Simulation summary

Task: estimate the r2SCAN+rVV10 result for Fm-3m Au(111) on P63/mmc La(0001).
Answer: W<sub>sep</sub> 2.98 J m⁻², shortest interatomic distance across the interface 2.96 angstrom and work function of Au minus that of La 1.88 eV

Task: estimate the r2SCAN+rVV10 result for a HfSi<sub>2</sub>(021)/Cu(110) stack, coincidence cell 2.
Answer: W<sub>sep</sub> 3.00 J m⁻², shortest interatomic distance across the interface 2.17 angstrom and work function of HfSi<sub>2</sub> minus that of Cu 0.362 eV